TaNi$_6$Sn (No. 123) by DFT-PBEsol → density of states within about 0.2 eV of the Fermi energy 0.574 states/eV per atom, VRH shear modulus G 94.80 GPa, Young's modulus E in the Hill approximation 247.6 GPa, C$_{11}$ 309.8 GPa, C$_{12}$ 166.5 GPa, C$_{13}$ 165.8 GPa
ordered Mg$_{0.75}$Cd$_{0.25}$Se (No. 215) by r2SCAN and r2SCAN+rVV10 (remark: signs depend on the cell's orientation) → electronic part of the linear electro-optic coefficient r$_{41}$ -1.30 pm/V
rhombohedral PbZrO$_3$ (No. 161) by r2SCAN+rVV10 → largest longitudinal-mode acousto-optic figure of merit 10.85 10⁻¹⁵ s³/kg, maximum Brillouin figure of merit n⁷p²/(ρv) 485 10⁻⁹ m² s/kg, dn_avg/dP 10.17 10⁻³ per GPa, maximum stress-optic coefficient 7.74 per TPa
Pd$_8$Si$_2$Se (No. 12) by DFT (r2SCAN) → interband contribution to ε$_2$ at 3 eV 11, interband contribution to ε$_2$ at 5 eV 5.6
CrZrCN (R3m) by DFT (r2SCAN) (remark: not the ground state) → total magnetic moment per atom 0.65 μB/atom
SrGa$_2$O$_4$ (No. 122) by DFT (r2SCAN) → incompressibility 104 GPa
C$_8$H$_{10}$Br$_2$N$_6$O$_2$Zn (No. 2) by r2SCAN+rVV10 → n(Zn 3d) per atom summed over filled states 10, VBM-referenced center of mass of the occupied Zn 3d partial DOS -5.14 eV, n(C 2p) per atom summed over filled states 2.4, VBM-referenced center of mass of the occupied C 2p partial DOS -5.77 eV, n(O 2p) per atom summed over filled states 4.7, VBM-referenced center of mass of the occupied O 2p partial DOS -3.01 eV
Ni$_6$GaSn (No. 187) by DFT (r2SCAN) → theoretical E$_g$ 0.00 eV